Simulation summary

With PET-MAD-S 1.6+D3(BJ) (machine-learned potential), we obtain for ZnO in F-43m a unit-cell volume (8 atoms) of 93.40 Å³.
With DFT (PBEsol), we obtain for Ag$_{3}$Rh$_{3}$Co$_{6}$Al$_{4}$ in Cm a unit-cell volume (Z = 2) of 415.6 Å³.
With SCAN+rVV10, we obtain for TiCuIn in P6$_{3}$/mmc a unit-cell volume (Z = 2) of 97.03 Å³.
Calculations on TlAgTe3 in C2/c with r2SCAN+rVV10 yield a unit-cell volume of 638.2 Å³, a number of formula units Z of 4 and a volume per atom of 31.91 Å³.